Calculated properties

Task: estimate the r²SCAN+rVV10 result for Zr7O11N2 in P1.
Answer: volume of the unit cell 466.4 Å³ and number of atoms in the cell 40

Q: What does PBE give for Tl2Ga2SeTe3 in Cmcm?
A: The unit cell volume (32 atoms) is 1001 Å³ and the volume per atom is 31.27 Å³.

Task: estimate the r2SCAN result for Co3VY in R-3m, rhombohedral.
Answer: unit-cell volume (hexagonal axes) 467.1 Å³ and number of atoms in the cell 30

Task: estimate the rigid-ion Morse (force field) result for ZnBa2O3 in Cmc21, orthorhombic (remark: doubtful).
Answer: cell volume 457.1 Å³ and number of atoms in the cell 24